DFT results

r2SCAN predicts that LuFCl2 (space group C2/c) (at 8 GPa) has a static dielectric constant of 9. r2SCAN+rVV10 gives LiBaAs (space group P-6m2, No. 187) (remark: without LO-TO splitting) a highest zone-center phonon frequency of 360 cm⁻¹.